First-principles data

Within r²SCAN, trigonal B6NP3Sb2 [P3m1, trigonal] is found to have a unit cell volume of 154.8 Å³ and a number of atoms in the cell of 12.